| Compound | Space group | System | Method | Result |
|---|---|---|---|---|
| antipolar orthorhombic ZrO₂ | - | Ta_Zr defect | r2SCAN with HSE06 band edges | ZPL for capture of a valence-band hole (initial charge state 0) 4.50 eV; Franck–Condon shift for hole capture at charge 0 0.73 eV; mean energy of the phonons coupled to hole capture by a centre of charge 0 78 meV; lower limit of the Huang-Rhys parameter for hole capture at q = 0 9.4; classical barrier height Eb for nonradiative h⁺ capture at q = 0 4.83 eV; peak photon energy emitted if hole capture by the 0 charge state is radiative 3.77 eV |
| CeYO2I2 | P4mm | - | r2SCAN+rVV10 | CBM effective mass 2.60 mₑ |
| BaIr2Zn5 | Immm | - | r2SCAN | optical absorption per unit volume of a small spherical particle in water between 400 and 700 nm 24 μm²/μm³; optical absorption per unit volume of a small spherical particle in water between 700 and 1350 nm 6.7 μm²/μm³ |
| V₃O₂F₆ | P1̄ | - | r2SCAN+U | hole mass along the a-axis 6.9 mₑ; b-axis hole effective mass 14 mₑ |